Within PBEsol+D3(BJ), Cu2AlGaSe2Te2 (space group C2) is found to have a ΔH_mix relative to CuAlSeTe (I212121) and CuGaSeTe (I212121) of 0.553 meV per atom.